{"compound": "potassium lanthanum copper sulfide K2La4Cu4S9", "space_group": "C2/m, monoclinic", "method": "r²SCAN", "VBM-referenced center of mass of the occupied Cu 3d partial DOS [eV]": -1.79, "S 3p electron count per atom (filled states)": 4.9, "VBM-referenced center of mass of the occupied S 3p partial DOS [eV]": -2.84}